{"formula": "tantalum ruthenium carbide (TaRuC)", "sg": "P-62m, hexagonal", "xc": "DFT (PBEsol)", "remark": "without LO-TO splitting", "highest zone-center phonon frequency [cm⁻¹]": 509}
{"formula": "C18H8B2N4O4", "sg": "P-1, triclinic", "case": "at p = 3 GPa", "xc": "rVV10", "remark": "without LO-TO splitting", "highest zone-center phonon frequency [cm⁻¹]": 3225}